Simulation summary

r²SCAN gives Y2Ag2US6 [C2/m] a formation energy per atom of -1.62 eV atom⁻¹. r²SCAN predicts that AgZnRhF$_{6}$ [P$\bar{3}$1c] has a formation energy per atom of -1.92 eV atom⁻¹. MS-B86bl predicts that Ga3B5N6As2 [Pmm2] (remark: doubtful: it includes the strain energy of another functional's geometry) has a formation energy per atom of 0.13 eV atom⁻¹. optPBE-vdW predicts that Hg$_{4}$PbSe$_{4}$Te [Imm2] has a formation energy per atom of -0.12 eV atom⁻¹.